Calculated properties

1. rubidium lithium molybdate (I-4): AM05 (remark: without LO-TO splitting) top optical phonon 913 cm⁻¹
2. TaNbBeB (Amm2): DFT (r2SCAN) calculated band gap with spin-orbit coupling 0.00 eV